Calculated properties

La2 Na1 O6 Ru1 [C2/m] / r2SCAN meta-GGA (remark: not the ground state) / volume of the conventional unit cell 264.1 Å³ / number of formula units Z 2
In4 N1 Sb3 [P3m1] / r2SCAN+SOC / volume of the conventional unit cell (8 atoms) 239.7 Å³ / volume per atom 29.96 Å³
C1 Ge1 Pb1 Si1 [R3m] / revPBE / volume of the conventional unit cell (hexagonal axes, Z = 3) 229.7 Å³
Ag2 Sb2 Sr1 [P4/nmm] / r2SCAN+rVV10 / volume of the conventional unit cell (10 atoms) 257.2 Å³
Co1 Ir5 [P4/mmm] / PET-OMat-S (machine-learned potential) / volume of the conventional unit cell (6 atoms) 83.56 Å³
Nb2PtS4Se2 [P3m1] / rev-vdW-DF2 / volume of the conventional unit cell 183.9 Å³ / number of formula units Z 1
Ag8In3Sn [R3m] / HSEsol / volume of the conventional unit cell (hexagonal axes, Z = 3) 702.9 Å³
chalcopyrite ZnSiAs2 [I-42d] / r2SCAN meta-GGA / volume of the conventional unit cell (16 atoms) 343.4 Å³
Ge4 Pt2 Ta3 Zr1 [P-1] / PET-OMAD-S (machine-learned potential) / volume of the conventional unit cell 330.6 Å³ / number of formula units Z 2
In1 Nb2 S4 Sn1 [P-3m1] / r2SCAN+rVV10 / volume of the conventional unit cell 332.2 Å³ / number of formula units Z 2 / volume per atom 20.76 Å³
CsCl-type YAu / CHGNet 0.3.0 (machine-learned potential) / volume of the conventional unit cell (2 atoms) 47.14 Å³ / volume per atom 23.57 Å³
Na1 P1 Zn1 [P4/nmm] / PBE+D3 / volume of the conventional unit cell (6 atoms) 109.7 Å³
Li4 S3 Sn1 [R-3m] / r2SCAN meta-GGA / volume of the conventional unit cell (hexagonal axes) 433.0 Å³ / number of atoms in the cell 24
Ge1 O2 [P6322] / DFT (PBE) / volume of the conventional unit cell (Z = 4) 218.3 Å³
In1 N1 [P-6m2] / MACE-MPA-0 (machine-learned potential) / volume of the conventional unit cell 26.43 Å³ / number of atoms in the cell 2 / volume per atom 13.22 Å³
Al6 As1 P2 Sb3 [P3m1] / HISS / volume of the conventional unit cell (Z = 1) 298.3 Å³
ordered Sn0.25Si0.75 [R3m] / r2SCAN meta-GGA / volume of the conventional unit cell (hexagonal axes) 282.3 Å³ / number of atoms in the cell 12 / volume per atom 23.53 Å³
Al1 H2 Sc2 [I4/mmm] / r2SCAN meta-GGA / volume of the conventional unit cell (10 atoms) 132.7 Å³
CuGaS2 [Fdd2] / r2SCAN meta-GGA / volume of the conventional unit cell (Z = 8) 595.0 Å³
ordered CaGe0.5Si0.5N2 [I-4] / r2SCAN meta-GGA / volume of the conventional unit cell (16 atoms) 201.4 Å³
Al1 Ga3 O9 Ti2 [P-3m1] / MACE-MPA-0 (machine-learned potential) / volume of the conventional unit cell (Z = 1) 185.3 Å³
Ti8Pd2CoCu [C2/m] / DFT (PBEsol) (remark: doubtful: it relaxed to a cell whose proportions differ from the given one's by over 8%) / volume of the conventional unit cell (Z = 2) 358.9 Å³ / volume per atom 14.95 Å³
Cl9 K3 Rh2 [P63/mmc] / r2SCAN+rVV10 / volume of the conventional unit cell 690.2 Å³ / number of atoms in the cell 28
Gd1 Ir1 [P63/mmc] / PET-OMat-S (machine-learned potential) / volume of the conventional unit cell 93.57 Å³ / number of formula units Z 2
KCrTi2O6 [P2/m] / r2SCAN+U / volume of the conventional unit cell 272.6 Å³ / number of atoms in the cell 20
W2SiGe [Cmmm] / rSCAN / volume of the conventional unit cell 118.8 Å³ / number of formula units Z 2 / volume per atom 14.85 Å³
Hf1 O6 Sc2 Sr1 [P4/mmm] / HSE06 hybrid DFT / volume of the conventional unit cell 124.7 Å³ / number of formula units Z 1
Pb5Se4Te [R3m] / r2SCAN meta-GGA / volume of the conventional unit cell (hexagonal axes, 30 atoms) 1011 Å³
Hg4ZnS5 [I-4m2] / PET-MAD-S 1.6 (machine-learned potential) / volume of the conventional unit cell 493.4 Å³ / number of formula units Z 2
SnSc2Se2Te2 [P1] / SevenNet-0+D3(BJ) (machine-learned potential) / volume of the conventional unit cell (14 atoms) 380.2 Å³ / volume per atom 27.16 Å³
MgAlSi [P4/nmm] / r2SCAN meta-GGA / volume of the conventional unit cell (6 atoms) 106.7 Å³
Be2 O2 Sb1 [P21/c] / r2SCAN+rVV10 / volume of the conventional unit cell (Z = 4) 302.0 Å³